DFT results

| Compound | Space group | Case | Method | Remark | Result |
|---|---|---|---|---|---|
| NaBaScCl6 | P-31c | - | r2SCAN+rVV10 | - | hull distance 38 meV per atom; cohesive energy of the solid 4.28 eV per atom; density ρ 2.67 g cm⁻³ |
| Ba2Pd6BiSb | C2/m | - | r2SCAN+rVV10 | - | interband contribution to ε2 at 0.5 eV 38; interband contribution to ε2 at 0.75 eV 25; interband contribution to ε2 at 1 eV 18; interband contribution to ε2 at 1.25 eV 20; interband contribution to ε2 at 1.5 eV 21; interband contribution to ε2 at 2 eV 15 |
| Ca2RhIr3 | R-3m | - | r2SCAN | - | resistivity × MFP, worst axis 18.7 ×10⁻¹⁶ Ω m² |
| C18H13BrS | P-1 | - | r2SCAN+rVV10 | - | shortest C–H bond length 1.08 Å; smallest carbon–carbon separation d_min 1.37 Å; shortest C–S bond length 1.77 Å; shortest C–Br bond length 1.91 Å |
| AgAuN2O6 | P2 | - | HSE06 | - | calculated E_gap 2.5 eV |
| Sc5ZrIr4 | P4/mmm | - | r2SCAN | - | interband contribution to ε2 at 3 eV 8.2; interband contribution to ε2 at 5 eV 17 |
| Y6Al2ON | Fm-3m | - | r2SCAN | - | density of states at the Fermi energy 0.48 per eV per atom |
| PdZrTe2 | P3m1 | - | HSE06 | - | calculated 1L band gap 1.09 eV |
| TaAgZnIn | P4mm | lattice fixed to that of ZrAgZnIn | HSE06 | - | lowest optical phonon frequency at Γ (imaginary shown as negative) 64.38 cm^-1 |
| ZrNb7In20 | Pmm2 | - | r2SCAN | - | ΔEf -0.2 eV per atom |
| TiGaB | P-6m2 | +1% isotropic strain within the (0001) plane | LDA | - | lowest optical phonon frequency at Γ (imaginary shown as negative) 134.7 cm^-1 |
| Cs3KCu2As2 | Pm | - | r2SCAN+rVV10 | - | magnitude of e²qQ/h at the Cu site 50.6 MHz; Cu NQR frequency ν_NQR (highest line) 25.3 MHz |
| BaThSb2 | R-3m | (11-20) slab, 4.6-Å-thick slab | r2SCAN+SOC | - | calculated lowest direct bandgap 1.409 eV |
| SnSc4Te7 | P-3m1 | - | PBE0 | - | calculated lowest direct bandgap 1.993 eV |
| Tl2SrFeBr6 | P-1 | - | r2SCAN+U+rVV10 | - | electron density-of-states effective mass 11 mₑ; effective density of states for electrons at T = 300 K 9e+20 cm⁻³; E(next same-spin CB) − E(lowest CB) 0.04 eV; mh* 7.1 mₑ; valence-band density-of-states effective mass 6.4 mₑ; Nv at 300 K 4.1e+20 cm⁻³ |
| monosodium phosphoramidate | P6_3 | native H interstitial | r2SCAN with HSE06 band edges | - | (+/-) CTL above the VBM 4.10 eV; (+/-) CTL below the CBM 2.96 eV |
| Th2Al | I4/mcm | - | r2SCAN | - | work of adhesion Wad on Al(111) (r2SCAN) 1.89 J/m²; r2SCAN interface energy with Al(111) 0.32 J/m²; r2SCAN wetting ratio with Al(111) 1.001 |
| Li3Sc3ZrSe8 | R-3m | - | r2SCAN shifted to the HSE06 gap | - | n⊥c (λ = 589 nm) 3.32; real part of the refractive index for E ∥ c at 589 nm 2.79 |
| tantalum monoxide | Pm-3m | - | PBEsol | - | bulk modulus B0 285 GPa |
| LaTl5Po4 | C2/m | - | r2SCAN+rVV10 | - | principal EFG component Vzz at the La site 2.79 ×10²¹ V/m²; quadrupole asymmetry parameter for lanthanum 0.56; magnitude of e²qQ/h at the La site 13.9 MHz; La NQR frequency ν_NQR (highest line) 2.88 MHz |
| KCdAsO4 | Pnma | - | r2SCAN | - | net magnetic moment μ 0.0 μ_B/atom |
| tetragonal tungsten disilicide | - | dilute Ru impurity | r2SCAN | it replaces W | solution energy referenced to the solute chemical potential at saturation 1.18 eV; solute misfit volume -1.7 Å³ per solute atom |
| InGaN2(100) [wurtzite (11-20)] with an AgCuS(010) overlayer | - | - | r2SCAN+rVV10 | - | interface separation energy 1.22 J/m²; smallest cross-interface atomic separation 1.74 Å; interface dipole barrier 1.24 eV |
| Sr4LaO(BO3)3 | Cm | - | HSE06 | - | calculated E_gap 5.7 eV |